Simulation summary

Compound	Space group	Theory	Remark	Result
NaCl-type strontium monoselenide	-	PBE0	-	unit cell volume (Z = 4) 246.2 Å³
Cr3Ni5	Cmmm, #65	revTPSS	doubtful	unit-cell volume (Z = 2) 173.6 Å³; volume per atom 10.85 Å³
NaAgZnSnS4	I-4	PBEsol	-	conventional cell volume (16 atoms) 371.4 Å³
UNi4Al	F-43m	r²SCAN+rVV10	-	conventional cell volume (24 atoms) 313.6 Å³